Computed values

crystal, symmetry, method, remark, result, lab value
Fe10VMn, C2/m, GGA-PBEsol, doubtful, density 8.398 g/cm³; mean distance to the nearest neighbour 2.414 Å; lattice constant a 7.895 Å; lattice constant b 5.606 Å; lattice constant c 6.256 Å; β of the conventional cell 108.4 °, -
BeCu2GeSe4, I-4, r2SCAN+rVV10, -, density 5.45 g/cm³; energy above competing phases 7 meV/atom; cohesive energy 3.83 eV/atom, -
amorphous Se0.52Si0.4Te0.08, -, r2SCAN+rVV10, a learned potential made the glass, density 3.33 g/cm³, -
amorphous Mg0.53Si0.47O1.47, -, a learned potential, -, density 2.655 g/cm³; number density 79.623 atoms/nm³; mean coordination of the cations 4.427, -
Ga2Ag3Ca, P6/mmm, r2SCAN meta-GGA, -, density 7.03 g/cm³; energy above competing phases 74 meV/atom; cohesive energy 2.96 eV/atom; states at Fermi level 0.38 per eV per atom, -
NaVO3, Cc, r2SCAN meta-GGA, -, density 3.71 g/cm³; cohesive energy 5.29 eV/atom, "NaVO3 (β, metamunirite, Pnma): density 2.92 g/cm³ (calculated from unit cell, X-ray)"
Ba12SrO20, I4/mmm, r2SCAN meta-GGA, -, density 5.69 g/cm³; energy above competing phases 32 meV/atom; cohesive energy 4.83 eV/atom, -
Bi7Ba3K4O21, R-3m, r2SCAN+rVV10, -, density 7.35 g/cm³; energy above competing phases 0 meV/atom; cohesive energy 4.19 eV/atom; states at Fermi level 0.06 per eV per atom, -
Pt2CdZn, P4/mmm, r2SCAN meta-GGA, -, density 15.17 g/cm³; energy above competing phases -6 meV/atom; cohesive energy 4.00 eV/atom; states at Fermi level 0.23 per eV per atom, -
Al4Ru2Ti5Sc, I4mm, r2SCAN meta-GGA, -, density 5.204 g/cm³; mean distance to the nearest neighbour 2.706 Å; lattice constant a 4.501 Å; lattice constant c 18.73 Å; mean distance from Sc to its 14 nearest neighbours 2.936 Å; mean distance from Ti to its 14 nearest neighbours 2.918 Å, -
amorphous Fe45Co35B15Zr5, -, r2SCAN meta-GGA, a learned potential made the glass, density 7.76 g/cm³, -
amorphous Sn0.62Zn0.24Hf0.14O1.76, -, r2SCAN+rVV10, a learned potential made the glass, density 6.858 g/cm³; Young's modulus 123.283 GPa; mean coordination of the cations 5.599; mean bond length 2.063 Å; formation energy -2.009 eV/atom, -